Simulation summary

| Crystal | Symmetry | System | Functional | Result |
|---|---|---|---|---|
| Mg2Sr2Sb3 | C2/m | at 300 kelvin | r²SCAN+rVV10 | ω at 50% κph accumulation (100 nm grains) 51 cm-1; ω at 90% κph accumulation (100 nm grains) 97 cm-1 |
| Co6NiPt | Fm-3m | - | DFT (r2SCAN) | crystal density 10.94 g/cm^3; E_coh 4.86 eV/atom; DOS at EF 0.687 per eV per atom |
| antiperovskite CdNi3N | - | - | the RPA on formation and cohesion (on r²SCAN's orbitals) | RPA atomization energy per atom 3.79 eV/atom; formation energy in the random phase approximation -0.078 eV/atom |
| Ag4SeF3 | I4/mmm | - | DFT (r2SCAN) | absorptive part of the interband relative permittivity at 3 eV 1.9; absorptive part of the interband relative permittivity at 5 eV 4.9 |